Simulation summary

Within DFT-r2SCAN, HfCu₂Se₃ (space group #12) is found to have a calculated least direct gap with spin-orbit coupling of 0.81 eV. AgBaSeI (space group #166) was studied in r²SCAN+rVV10, where its calculated least direct gap with spin-orbit coupling equals 1.76 eV. Within DFT-r2SCAN, BiGeSbO₆ (space group #163) is found to have a calculated least direct gap with spin-orbit coupling of 2.83 eV. KCaAcCl6 (space group P-31c) was studied in r²SCAN+rVV10, where its calculated least direct gap with spin-orbit coupling equals 5.97 eV. Cs2SnS14 (space group P21/c) was studied in r²SCAN+rVV10, where its calculated least direct gap with spin-orbit coupling equals 1.78 eV. Experiment gives Cs2SnS14 (P21/c) a band gap of 2.44 eV. PoSe (space group #1) was studied in r²SCAN+rVV10, where its calculated least direct gap with spin-orbit coupling equals 0.54 eV. Within r²SCAN+rVV10, Sb₂F₇ (space group #11) is found to have a calculated least direct gap with spin-orbit coupling of 4.53 eV. SnBF₅ (space group #9) was studied in r²SCAN+rVV10, where its calculated least direct gap with spin-orbit coupling equals 5.26 eV.